DFT results

Compound & Symmetry & Theory & Mean atomic volume [Å^3/atom] \\
\hline
SrSc2Te4 & Pnma & r2SCAN+rVV10 & 30.8 \\